Simulation summary

DFT-r2SCAN run on BaEuAg2P2 in P-3m1 finished: volume of the unit cell (6 atoms) = 144.5 Å³
LAK run on Hf3Fe6Sn2C in P-3m1 finished: volume of the unit cell = 168.5 Å³, number of formula units Z = 1